DFT results

Formula; Space group; Method; Result
VWTaC3; P3m1; PBE; conventional cell volume (6 atoms) 61.24 Å³
AgAl₈Au₆CuLa₄; I4̄2m; HSE06; "conventional cell volume 825.5 Å³; number of atoms in the cell 40"